Computed values

| Formula | Symmetry | System | Theory | Result |
|---|---|---|---|---|
| YOF | P2<sub>1</sub>/c, monoclinic | v<sub>Y</sub> center, at the chemical potential limit most favorable to the defect | r2SCAN with HSE06 band edges | formation energy at the VBM for charge state +3 3.90 eV; formation energy at the VBM for charge state +2 4.00 eV; formation energy at the VBM for charge state +1 4.83 eV; formation energy at the VBM for charge state -2 9.46 eV; formation energy at the VBM for charge state -3 12.14 eV |
| hexagonal MoTe<sub>2</sub> | - | Co<sub>Mo</sub> center, at the chemical potential limit most favorable to the defect | r2SCAN+rVV10 with HSE06 band edges | formation energy at the VBM for charge state +2 1.55 eV; formation energy at the VBM for charge state +1 1.43 eV; formation energy at the VBM for charge state 0 1.79 eV; formation energy at the VBM for charge state -1 2.55 eV; formation energy at the VBM for charge state -2 3.69 eV; formation energy at the VBM for charge state -3 5.22 eV |
| Hg2BeTe3 | Cmc21 | I on Te's site, site 8b at 0.15 0.19 0.39, in the growth that favours it most | r2SCAN+rVV10 with HSE06 band edges | formation energy at the VBM for charge state +1 0.22 eV; formation energy at the VBM for charge state 0 1.44 eV; formation energy at the VBM for charge state -1 2.70 eV |